Calculated properties

formula, space group, case, theory, remark, result
Cl2O2W, Pmc2_1, "chlorine interstitial (Cl_i), atomic chemical potentials pinned by the products of host decomposition", r²SCAN+rVV10 with HSE06 band edges, further charges may be stable, formation energy in the +1 charge state with the Fermi level at the valence band maximum 0.02 eV; formation energy in the 0 charge state with the Fermi level at the valence band maximum 2.07 eV; formation energy in the -1 charge state with the Fermi level at the valence band maximum 4.96 eV
In5SnSb3Te, P1, electrons, HSE06 with spin–orbit coupling, -, thermoelectric power at 600 K and a carrier density of 1e+18 cm⁻³ -108 μV K⁻¹; thermoelectric power at 600 K and a carrier density of 1e+19 cm⁻³ -60 μV K⁻¹